When SrCa2LaRu in P4/mmm is calculated with HSE06, the volume of the conventional unit cell (5 atoms) is 182.7 Å³. When Ti2TaO6 in C2/m is calculated with r2SCAN+U, the volume of the conventional unit cell (18 atoms) is 192.6 Å³. We ran vdW-DF2 on NaMg2AlS4 in I-42m and found that its volume of the conventional unit cell is 378.0 Å³ and its number of atoms in the cell is 16. When TaO2I in Cmcm is calculated with r2SCAN+rVV10, the volume of the conventional unit cell is 304.6 Å³ and the number of formula units Z is 4. When Ir2SiGe3 in Pm is calculated with PET-OMat-S (machine-learned potential), the volume of the conventional unit cell is 102.6 Å³ and the number of formula units Z is 1. We ran r2SCAN+rVV10 on Mn3VSe8 in R-3m and found that its volume of the conventional unit cell (hexagonal axes, 36 atoms) is 771.5 Å³. When Pa3Ir in Pnma is calculated with r²SCAN, the volume of the conventional unit cell is 377.3 Å³ and the number of atoms in the cell is 16. When Cd2MnO4 in Fmmm is calculated with GGA-PBEsol, the volume of the conventional unit cell (Z = 4) is 314.8 Å³ and the volume per atom is 11.24 Å³. When YAuSe2 in Pnnm is calculated with r2SCAN+rVV10, the volume of the conventional unit cell is 200.7 Å³ and the number of atoms in the cell is 8. When MnNi4 in I4/mmm is calculated with PET-OMat-S (machine-learned potential), the volume of the conventional unit cell (Z = 2) is 108.0 Å³. We ran r²SCAN on In3AlN2As2 in Cm and found that its volume of the conventional unit cell is 315.1 Å³ and its number of formula units Z is 2. We ran GFN1-xTB (tight binding) on MgCdGa4O8 in F-43m and found that its volume of the conventional unit cell (56 atoms) is 648.3 Å³.